We ran DFT (r2SCAN) on Ta4CoP (P4/mcc) and found that its total spin moment is 0.00 μB/formula unit.

When SrZrSb (P4/nmm) is calculated with DFT (r2SCAN) (remark: the magnetic order is undecided), the net moment per formula unit is 0.00 μB.

When C15 TiFe2 (Fd-3m) is calculated with DFT (r2SCAN), the total magnetic moment per formula unit is 3.38 μB.

When Ag2GeO3 (Pbcm) is calculated with DFT (r2SCAN), the net moment is 0.00 μB per formula unit.

When Rb2Cd5Sn3 (I4/mmm) is calculated with DFT (r2SCAN), the net moment is 0.00 μB/formula unit.

When BaCoRhAs2 (I-4m2) is calculated with DFT (r2SCAN), the net magnetic moment is 0.00 μB/formula unit.

When CuFeF6 (Pn-3) is calculated with r2SCAN+U, the magnetic moment is 3.00 μB/formula unit.

We ran WC on K2NaCuF6 (Fm-3m) (remark: other calculations of this phase find no net moment) and found that its net magnetic moment per formula unit is 2.0 μB.

We ran DFT (PBEsol) on InPb2ReO6 (Fm-3m) (remark: another spin order may be lower) and found that its total spin moment per formula unit is 2.00 μB.

We ran DFT (r2SCAN) on TlCrPuO6 (P-31c) and found that its net magnetic moment is 5.00 μB per formula unit.

When zinc-blende indium phosphide (F-43m) is calculated with r2SCAN+rVV10, the magnetic moment per formula unit is 0.00 μB.

When BaBeP (P-6m2) is calculated with DFT (PBEsol), the magnetic moment is 0.00 μB per formula unit.

When Pb3BrF5 (Pm) is calculated with DFT (r2SCAN), the total spin moment is 0.00 μB per formula unit.

When K3NBr6 (C2/m) is calculated with DFT (r2SCAN), the net moment is 0.00 μB/formula unit.

We ran MS-B86bl on TiV3Mn4 (Pmmm) and found that its total spin moment is 0.36 μB/formula unit.

We ran rSCAN on NiAgCo2 (P4/mmm) (remark: another spin order may be lower) and found that its magnetic moment is 4.49 μB per formula unit.

We ran HISS on PdFe5B2 (Immm) (remark: doubtful: it relaxed to a cell whose proportions differ from the given one's by over 8%; another spin order may be lower) and found that its net magnetic moment is 14.63 μB/formula unit.

When Li3Cu2P2 (R-3m) is calculated with DFT (PBEsol), the total magnetic moment is 0.00 μB/formula unit.

When NaNbO2 (P63/mmc) is calculated with DFT (r2SCAN), the net magnetic moment is 0.00 μB/formula unit.

When Gd3Ni (Pnma) is calculated with DFT (r2SCAN), the net moment is 23.7 μB per formula unit.

When TlBi3 (Im-3m) is calculated with r2SCAN+rVV10, the magnetic moment is 0.00 μB/formula unit.

When RaBrF (P4/nmm) is calculated with DFT (r2SCAN), the total magnetic moment is 0.00 μB/formula unit.

We ran BEEF-vdW on ThCr2Si2-type BaPd2As2 and found that its magnetic moment per formula unit is 0.00 μB.

When Li2Ca2MgSn2Te6 (R-3m) is calculated with DFT (r2SCAN), the net magnetic moment per formula unit is 0.00 μB.

We ran DFT (r2SCAN) on Na5RhO4 (C2/m) and found that its total magnetic moment is 0.00 μB per formula unit.

We ran DFT (r2SCAN) on MnNiAs6 (C2/m) and found that its total magnetic moment is 0.00 μB per formula unit.

When gadolinium orthoferrite perovskite is calculated with r2SCAN+U (remark: the magnetic order is undecided), the net moment is 0.00 μB/formula unit.

When Mn2HfMoO8 (Cmmm) is calculated with DFT (r2SCAN) (remark: another spin order may be lower), the magnetic moment is 8.00 μB per formula unit.

We ran DFT (r2SCAN) on BaCoSi2 (Cmcm) and found that its net magnetic moment is 0.00 μB/formula unit.

When TaWCo3Cu (R3m) is calculated with hybrid DFT (HSE06) (remark: another spin order may be lower), the net moment is 7.72 μB/formula unit.

We ran hybrid DFT (HSE06) on SrBi3Fe3TiO12 (R3) (remark: other calculations of this phase find no net moment) and found that its net magnetic moment is 15.0 μB per formula unit.

We ran BLYP on CdMnO2 (C2/m) and found that its magnetic moment per formula unit is 0.00 μB.